First-principles data

| Compound | Symmetry | Functional | Result |
|---|---|---|---|
| Co3Rh2 | C2/m | DFT (r2SCAN) | on-site magnetic moment m_Rh 0.91 μ_B |
| K2WF6 | P42/mnm | r²SCAN+U | on-site magnetic moment m_W 0.93 μ_B |
| ordered BaGa0.5Al1.5 | Pmm2 | DFT (r2SCAN) | on-site magnetic moment m_Ga -0.07 μ_B |
| Tl3Ac3US8 | R-3m | r²SCAN+rVV10 | on-site magnetic moment m_U 1.90 μ_B |
| Fe2Te3S | Pm | DFT (r2SCAN) | on-site magnetic moment m_S 0.05 μ_B |
| BaLaMnSe3 | Cmcm | r²SCAN+rVV10 | on-site magnetic moment m_La -0.09 μ_B; on-site magnetic moment m_Mn 3.90 μ_B |
| CuPtCl5 | C2/c | r²SCAN+rVV10 | on-site magnetic moment m_Cu 0.24 μ_B |
| Li3NpPu2Se6 | C2/m | DFT (r2SCAN) | on-site magnetic moment m_Np 3.70 μ_B; on-site magnetic moment m_Pu 4.85 μ_B |